First-principles data

MS1 predicts that LaYSe4 (C2/m) has a mean electron effective mass of 0.61 m_e.
r2SCAN+rVV10 gives BaPbCl4 (P4/mmm) a mean electron effective mass of 0.46 m_e.
SCAN predicts that Cd3MgTe4 (P-43m) has a mean electron effective mass of 0.11 m_e.
LDA (VWN) predicts that Ag2LaYSe4 (P2/m) has a mean electron effective mass of 0.17 m_e.
PBEsol predicts that Cl2HNa3 (P-3m1) has a mean electron effective mass of 0.40 m_e.
HSE06+D3 gives C12H8N2O4 (P-1) (at 1 GPa) a mean electron effective mass of 0.91 m_e.
optB88-vdW predicts that BaHfSe3 (Cmcm) has a mean electron effective mass of 0.24 m_e.
r2SCAN+rVV10 predicts that alpha-O5V2 (Pmmn) has a mean electron effective mass of 2.90 m_e.
r2SCAN+rVV10 predicts that As2K8Te (Immm) has a mean electron effective mass of 0.22 m_e.
r2SCAN+rVV10 gives RbSrInCl6 (P-31c) a mean electron effective mass of 1.00 m_e.
r2SCAN+rVV10 predicts that Nb2P2Rb2S11 (P21/m) has a mean electron effective mass of 3.30 m_e.
PBEsol predicts that Al5AsGaP5 (Cm) (remark: doubtful) has a mean electron effective mass of 0.32 m_e.
PBEsol predicts that BrHTl (Immm) has a mean electron effective mass of 0.41 m_e.
r2SCAN gives CsH2O2P (Pnma) a mean electron effective mass of 1.40 m_e.
r2SCAN+rVV10 gives Cl8Cs4K3Rb (R-3m) a mean electron effective mass of 0.44 m_e.
PBEsol predicts that Cu2S2Se2TiZn (Fmm2) has a mean electron effective mass of 1.11 m_e.
r2SCAN+rVV10 gives Cl2I4Rb2Tc (C2/m) a mean electron effective mass of 7.20 m_e.
WC gives GeMgO4Zn (Imma) a mean electron effective mass of 0.26 m_e.
r2SCAN predicts that CsPdP2O7 (C2) has a mean electron effective mass of 5.70 m_e.
r2SCAN gives Hg5MgS6 (R32) a mean electron effective mass of 0.07 m_e.
r2SCAN+rVV10 gives Bi4Se3Te3 (R3m) a mean electron effective mass of 0.21 m_e.
HSE06 predicts that C6N6Na2Pt (P-31m) (+0.5% equibiaxial strain in (0001)) has a mean electron effective mass of 3.40 m_e.
rVV10 gives Nb2S10Sn3 (C2/m) a mean electron effective mass of 0.63 m_e.
HSE06 gives Na2Sb2Th (P-3m1) (+1.5% shear deformation between [1-100] and [11-20]) (remark: doubtful) a mean electron effective mass of 0.55 m_e.